{"formula": "monoclinic Ni₅FeTi₆", "sg": "P2/m, #10", "xc": "DFT-r2SCAN", "plasma frequency [eV]": 3.71, "rms Fermi velocity [×10⁵ m/s]": 2.78, "resistivity times mean free path [×10⁻¹⁶ Ω m²]": 11.3, "lowest plasma frequency [eV]": 2.73, "highest plasma frequency [eV]": 4.30, "resistivity times mean free path along best axis [×10⁻¹⁶ Ω m²]": 8.49}
{"formula": "orthorhombic AuCa₂Te", "sg": "Cmcm, #63", "xc": "r2SCAN+rVV10", "plasma frequency [eV]": 3.10, "rms Fermi velocity [×10⁵ m/s]": 5.07, "resistivity times mean free path [×10⁻¹⁶ Ω m²]": 30.4, "lowest plasma frequency [eV]": 0.91, "highest plasma frequency [eV]": 3.92, "resistivity times mean free path along best axis [×10⁻¹⁶ Ω m²]": 18.8}
{"formula": "CrRh4Al3", "sg": "Pmmm", "xc": "DFT-r2SCAN", "plasma frequency [eV]": 2.26, "rms Fermi velocity [×10⁵ m/s]": 2.29, "resistivity times mean free path [×10⁻¹⁶ Ω m²]": 24.0, "lowest plasma frequency [eV]": 1.98, "highest plasma frequency [eV]": 2.50, "resistivity times mean free path along best axis [×10⁻¹⁶ Ω m²]": 20.6}
{"formula": "tetragonal GaNiZr₄", "sg": "I422, #97", "xc": "DFT-r2SCAN", "plasma frequency [eV]": 2.77, "rms Fermi velocity [×10⁵ m/s]": 2.19, "resistivity times mean free path [×10⁻¹⁶ Ω m²]": 16.2, "lowest plasma frequency [eV]": 2.41, "highest plasma frequency [eV]": 3.38, "resistivity times mean free path along best axis [×10⁻¹⁶ Ω m²]": 12.3}
{"formula": "tetragonal Zn₆Au₂Ba", "sg": "P4/mmm, #123", "xc": "DFT-r2SCAN", "plasma frequency [eV]": 6.34, "rms Fermi velocity [×10⁵ m/s]": 9.65, "resistivity times mean free path [×10⁻¹⁶ Ω m²]": 12.4, "lowest plasma frequency [eV]": 4.49, "highest plasma frequency [eV]": 7.08, "resistivity times mean free path along best axis [×10⁻¹⁶ Ω m²]": 10.1}
{"formula": "VRuP", "sg": "P-62m", "xc": "DFT-r2SCAN", "plasma frequency [eV]": 2.13, "rms Fermi velocity [×10⁵ m/s]": 1.91, "resistivity times mean free path [×10⁻¹⁶ Ω m²]": 24.8, "lowest plasma frequency [eV]": 1.56, "highest plasma frequency [eV]": 2.95, "resistivity times mean free path along best axis [×10⁻¹⁶ Ω m²]": 16.0}
{"formula": "PuNi3-type Ir₃Nd", "xc": "DFT-r2SCAN", "plasma frequency [eV]": 2.99, "rms Fermi velocity [×10⁵ m/s]": 2.74, "resistivity times mean free path [×10⁻¹⁶ Ω m²]": 16.3, "lowest plasma frequency [eV]": 2.89, "highest plasma frequency [eV]": 3.18, "resistivity times mean free path along best axis [×10⁻¹⁶ Ω m²]": 15.7}
{"formula": "rhombohedral V₃TiLi₂O₈", "sg": "R-3m, #166", "xc": "r2SCAN+U", "plasma frequency [eV]": 0.50, "rms Fermi velocity [×10⁵ m/s]": 1.29, "resistivity times mean free path [×10⁻¹⁶ Ω m²]": 270, "lowest plasma frequency [eV]": 0.45, "highest plasma frequency [eV]": 0.52, "resistivity times mean free path along best axis [×10⁻¹⁶ Ω m²]": 261}
{"formula": "orthorhombic NbSrO₃", "sg": "Cmcm, #63", "xc": "DFT-r2SCAN", "plasma frequency [eV]": 3.62, "rms Fermi velocity [×10⁵ m/s]": 5.73, "resistivity times mean free path [×10⁻¹⁶ Ω m²]": 23.5, "lowest plasma frequency [eV]": 0.81, "highest plasma frequency [eV]": 5.09, "resistivity times mean free path along best axis [×10⁻¹⁶ Ω m²]": 13.1}
{"formula": "tetragonal Al₂Sr₄TlO₉", "sg": "I4/mmm, #139", "xc": "DFT-r2SCAN", "plasma frequency [eV]": 1.78, "rms Fermi velocity [×10⁵ m/s]": 2.58, "resistivity times mean free path [×10⁻¹⁶ Ω m²]": 44.2, "lowest plasma frequency [eV]": 0.07, "highest plasma frequency [eV]": 2.18, "resistivity times mean free path along best axis [×10⁻¹⁶ Ω m²]": 29.5}
{"formula": "Ti2Ta2NbB6", "sg": "Cmmm", "xc": "DFT-r2SCAN", "plasma frequency [eV]": 3.71, "rms Fermi velocity [×10⁵ m/s]": 5.47, "resistivity times mean free path [×10⁻¹⁶ Ω m²]": 20.4, "lowest plasma frequency [eV]": 3.07, "highest plasma frequency [eV]": 4.51, "resistivity times mean free path along best axis [×10⁻¹⁶ Ω m²]": 14.5}
{"formula": "triclinic Rh₂Ca₁₃", "sg": "P-1, #2", "xc": "DFT-r2SCAN", "plasma frequency [eV]": 2.67, "rms Fermi velocity [×10⁵ m/s]": 3.43, "resistivity times mean free path [×10⁻¹⁶ Ω m²]": 25.7, "lowest plasma frequency [eV]": 2.49, "highest plasma frequency [eV]": 2.85, "resistivity times mean free path along best axis [×10⁻¹⁶ Ω m²]": 24.0}
{"formula": "orthorhombic GaAg₅Sc₆", "sg": "Cmmm, #65", "xc": "DFT-r2SCAN", "plasma frequency [eV]": 3.64, "rms Fermi velocity [×10⁵ m/s]": 3.95, "resistivity times mean free path [×10⁻¹⁶ Ω m²]": 15.7, "lowest plasma frequency [eV]": 3.54, "highest plasma frequency [eV]": 3.78, "resistivity times mean free path along best axis [×10⁻¹⁶ Ω m²]": 14.2}
{"formula": "Sr4NiZn3", "sg": "Pmm2", "xc": "DFT-r2SCAN", "plasma frequency [eV]": 3.49, "rms Fermi velocity [×10⁵ m/s]": 4.62, "resistivity times mean free path [×10⁻¹⁶ Ω m²]": 20.5, "lowest plasma frequency [eV]": 2.31, "highest plasma frequency [eV]": 4.48, "resistivity times mean free path along best axis [×10⁻¹⁶ Ω m²]": 13.3}
{"formula": "LaMgAuAl2", "sg": "Imm2", "xc": "DFT-r2SCAN", "plasma frequency [eV]": 4.41, "rms Fermi velocity [×10⁵ m/s]": 5.80, "resistivity times mean free path [×10⁻¹⁶ Ω m²]": 15.4, "lowest plasma frequency [eV]": 4.25, "highest plasma frequency [eV]": 4.51, "resistivity times mean free path along best axis [×10⁻¹⁶ Ω m²]": 13.5}
{"formula": "cubic RhRuFeSi", "sg": "F-43m, #216", "xc": "DFT-r2SCAN", "plasma frequency [eV]": 4.24, "rms Fermi velocity [×10⁵ m/s]": 4.03, "resistivity times mean free path [×10⁻¹⁶ Ω m²]": 16.4, "spin polarisation of current [%]": 76}
{"formula": "cubic ZnNi₆La₁₂", "sg": "Im-3, #204", "xc": "DFT-r2SCAN", "plasma frequency [eV]": 2.20, "rms Fermi velocity [×10⁵ m/s]": 2.41, "resistivity times mean free path [×10⁻¹⁶ Ω m²]": 26.4}
{"formula": "rhombohedral GaFe₈Nb₃", "sg": "R3m, #160", "xc": "DFT-r2SCAN", "plasma frequency [eV]": 2.48, "rms Fermi velocity [×10⁵ m/s]": 2.03, "resistivity times mean free path [×10⁻¹⁶ Ω m²]": 17.8, "lowest plasma frequency [eV]": 2.32, "highest plasma frequency [eV]": 2.56, "resistivity times mean free path along best axis [×10⁻¹⁶ Ω m²]": 16.4}
{"formula": "monoclinic Pd₃Rb₂P₂", "sg": "C2, #5", "xc": "r2SCAN+rVV10", "plasma frequency [eV]": 2.81, "rms Fermi velocity [×10⁵ m/s]": 4.18, "resistivity times mean free path [×10⁻¹⁶ Ω m²]": 28.6, "lowest plasma frequency [eV]": 0.51, "highest plasma frequency [eV]": 3.89, "resistivity times mean free path along best axis [×10⁻¹⁶ Ω m²]": 16.0}
{"formula": "hexagonal V₆ZrGe₆", "sg": "P6/mmm, #191", "xc": "DFT-r2SCAN", "plasma frequency [eV]": 2.33, "rms Fermi velocity [×10⁵ m/s]": 2.69, "resistivity times mean free path [×10⁻¹⁶ Ω m²]": 27.0, "lowest plasma frequency [eV]": 2.13, "highest plasma frequency [eV]": 2.42, "resistivity times mean free path along best axis [×10⁻¹⁶ Ω m²]": 24.9}
{"formula": "SnV6O12", "sg": "R-3", "xc": "r2SCAN+U", "plasma frequency [eV]": 0.71, "rms Fermi velocity [×10⁵ m/s]": 0.92, "resistivity times mean free path [×10⁻¹⁶ Ω m²]": 98.1, "lowest plasma frequency [eV]": 0.67, "highest plasma frequency [eV]": 0.73, "resistivity times mean free path along best axis [×10⁻¹⁶ Ω m²]": 92.8}
{"formula": "monoclinic ordered Hf₀.₂₅Zr₀.₇₅Pd", "sg": "Pm, #6", "xc": "DFT-r2SCAN", "plasma frequency [eV]": 2.82, "rms Fermi velocity [×10⁵ m/s]": 2.76, "resistivity times mean free path [×10⁻¹⁶ Ω m²]": 18.6, "lowest plasma frequency [eV]": 2.62, "highest plasma frequency [eV]": 3.13, "resistivity times mean free path along best axis [×10⁻¹⁶ Ω m²]": 15.4}
{"formula": "rhombohedral PaKTe₂", "sg": "R-3m, #166", "xc": "r2SCAN+rVV10", "plasma frequency [eV]": 1.24, "rms Fermi velocity [×10⁵ m/s]": 2.35, "resistivity times mean free path [×10⁻¹⁶ Ω m²]": 77.2, "lowest plasma frequency [eV]": 0.15, "highest plasma frequency [eV]": 1.51, "resistivity times mean free path along best axis [×10⁻¹⁶ Ω m²]": 51.8}
{"formula": "tetragonal ordered TiIn₀.₅Ga₀.₅", "sg": "P4/mmm, #123", "xc": "DFT-r2SCAN", "plasma frequency [eV]": 4.54, "rms Fermi velocity [×10⁵ m/s]": 4.64, "resistivity times mean free path [×10⁻¹⁶ Ω m²]": 11.4, "lowest plasma frequency [eV]": 3.90, "highest plasma frequency [eV]": 4.83, "resistivity times mean free path along best axis [×10⁻¹⁶ Ω m²]": 10.3}